| Formula | Space group | Functional | Result |
|---|---|---|---|
| C2H2BClF3N | P-1, triclinic | rVV10 | unit cell volume 486.2 Å³; number of formula units Z 4 |
| Na2Cu2PaSe4 | C2/m | r²SCAN | volume of the unit cell (Z = 2) 410.9 Å³; volume per atom 22.83 Å³ |
| V3ZnN2 | P6_3/mmc, hexagonal | SevenNet-0 (machine-learned potential) | volume of the conventional unit cell 129.1 Å³; number of formula units Z 2 |
| TmRu | Pm-3m, cubic | r²SCAN | cell volume (2 atoms) 36.74 Å³ |
| Na3AlF6 | I4/mmm, tetragonal | vdW-DF-cx | conventional cell volume (Z = 2) 292.9 Å³ |
| Cd3Hg2Te5 | R3m, rhombohedral | GGA-PBE | unit-cell volume (hexagonal axes, 30 atoms) 1095 Å³; volume per atom 36.52 Å³ |
| Cu2HgSnS3Te | Cm, monoclinic | r²SCAN | unit cell volume (16 atoms) 374.2 Å³ |
| ZrPtS4 | C2/m, monoclinic | r2SCAN+D3(BJ) | unit cell volume 1016 Å³; number of formula units Z 8 |